With r²SCAN, we obtain for monoclinic ZnAg2Ba8 (C2/m) a shear modulus μ of 6.4 GPa, a Young's modulus E of 16.3 GPa, a ν of 0.28, a ρ of 4.56 g/cm3, a bulk modulus of 12.0 GPa and a universal anisotropy index (5G_V/G_R + K_V/K_R − 6) of 0.61.